Calculated properties

crystal & space group & theory & interband ε$_{2}$ at 3 eV & interband ε$_{2}$ at 5 eV \\
\hline
Hf3Rh2Al3 & P-62m & r2SCAN meta-GGA & 14 & 11 \\